First-principles data

Ta$_4$AlW$_5$ (space group P4/mmm) / PET-OMat-S (machine-learned potential) / unit cell volume: 168.0 Å³ / number of formula units Z: 1 / volume per atom: 16.80 Å³
RbNaSc2S4 (space group P-6m2) / r²SCAN / conventional cell volume: 178.2 Å³ / number of formula units Z: 1 / volume per atom: 22.28 Å³
NaMgSbO$_4$ (space group Pbcn) / r²SCAN / volume of the conventional unit cell (28 atoms): 331.0 Å³ / volume per atom: 11.82 Å³
PbSi6C (space group P1) / vdW-DF-cx / unit-cell volume (Z = 1): 153.0 Å³ / volume per atom: 19.12 Å³
AgInS2 (space group Aem2) / PET-OMAD-S (machine-learned potential) / volume of the conventional unit cell: 769.2 Å³ / number of formula units Z: 8
N$_3$Cl (chlorine azide) (space group Cmc2$_1$) / vdW-DF3-opt2 / volume of the unit cell (16 atoms): 263.5 Å³
ordered GaTe$_{0.5}$Se$_{0.5}$ (space group P-6m2) / PBE+D4 / unit cell volume: 218.1 Å³ / number of atoms in the cell: 8
MgBeTe$_2$ (space group I-42d) / r²SCAN / volume of the conventional unit cell (Z = 4): 443.8 Å³
Pt$_5$SeS$_4$ (space group P4$_2$/m) / r²SCAN / cell volume: 384.8 Å³ / number of formula units Z: 2
ordered NiSi$_{0.25}$Ge$_{0.75}$ (space group Cm) / r2SCAN+rVV10 / cell volume (16 atoms): 205.2 Å³
CaZn$_3$Al (space group I4mm) / PET-MAD-S 1.6 (machine-learned potential) / unit-cell volume: 189.0 Å³ / number of atoms in the cell: 10
ScAlO3 (space group P21/m) / r2SCAN+D3(BJ)-ATM / cell volume V: 117.7 Å³ / number of formula units Z: 2
SnSe (space group P63/mmc) / PBEsol / conventional cell volume (Z = 2): 106.1 Å³ / volume per atom: 26.52 Å³
BiBO$_3$ (bismuth orthoborate) (space group P2$_1$/c) / r2SCAN+rVV10 / unit cell volume: 256.8 Å³ / number of atoms in the cell: 20
CrO (space group P42/mmc) / rev-vdW-DF2 (remark: not the ground state) / conventional cell volume (4 atoms): 45.81 Å³ / volume per atom: 11.45 Å³
Sc$_2$C (discandium carbide) (space group R-3m) / PBEsol / cell volume V (hexagonal axes, 9 atoms): 155.3 Å³
HfSnO$_4$ (space group P2/c) / PBE0 / volume of the unit cell (12 atoms): 144.7 Å³ / volume per atom: 12.06 Å³
YZrIrO$_6$ (space group Pca2$_1$) / r²SCAN / volume of the conventional unit cell: 442.1 Å³ / number of atoms in the cell: 36 / volume per atom: 12.28 Å³
UIr$_2$ (space group Fd-3m) / PBEsol+D3(BJ) / volume of the conventional unit cell: 399.2 Å³ / number of atoms in the cell: 24
rock-salt TiC (space group Fm-3m) / PBEsol / cell volume (8 atoms): 79.15 Å³ / volume per atom: 9.893 Å³
Zr3Au3Cu2 (space group P-62m) / PBEsol / conventional cell volume: 140.4 Å³ / number of formula units Z: 1 / volume per atom: 17.55 Å³
wurtzite aluminum nitride / PET-OMAD-S (machine-learned potential) / conventional cell volume (Z = 2): 41.86 Å³
Hf$_2$TaNbN$_4$ (space group P-6m2) / r²SCAN / cell volume V: 88.35 Å³ / number of formula units Z: 1
layered perovskite Sr$_2$MoO$_4$ (space group I4/mmm) / PET-OMat-S (machine-learned potential) / unit-cell volume: 208.9 Å³ / number of atoms in the cell: 14 / volume per atom: 14.92 Å³
BN (boron nitride) (space group P-6m2) / LDA / cell volume: 34.27 Å³ / number of formula units Z: 2
MgAg$_2$MoSe$_4$ (space group I-4) / r2SCAN+D3(BJ) (remark: not the ground state) / cell volume (Z = 2): 412.4 Å³ / volume per atom: 25.77 Å³
PtPd$_2$Te$_3$Se$_3$ (space group P3m1) / PBEsol / unit cell volume: 194.1 Å³ / number of atoms in the cell: 9
SmGaSb2 (space group C2221) / r²SCAN / cell volume (16 atoms): 506.4 Å³
CoNiPt6 (space group Fm-3m) / r²SCAN / cell volume: 460.8 Å³ / number of formula units Z: 4
In$_2$CuAg (space group Pm) / r²SCAN / volume of the unit cell (4 atoms): 77.81 Å³
SnO2 (space group P3221) / PBEsol / unit cell volume: 150.1 Å³ / number of atoms in the cell: 9
Nb2Cu (space group P63/mmc) / mBEEF / unit cell volume: 93.85 Å³ / number of formula units Z: 2